Simulation summary

Formula	Symmetry	Functional	Slope of ln(magnetic moment) vs. ln(volume)	Bulk modulus [GPa]
Lu2FeC4	Ibam	r²SCAN	2.51	160
Co8RhSe8	Fm-3m	r²SCAN	3.75	72.0
Bi2NiF8	C2/m	r2SCAN+U+rVV10	0.01	37.3
EuCo2P2	I4/mmm	r²SCAN	-0.31	73.0
La2Sc4Ge3O2	I4/mmm	r²SCAN	0.87	88.4
NiV2Te6	C2/m	r2SCAN+rVV10	1.90	30.7
Ni6GaSn	P-6m2	r²SCAN	3.89	190
Mn4As3	C2/m	r²SCAN	0.59	65.3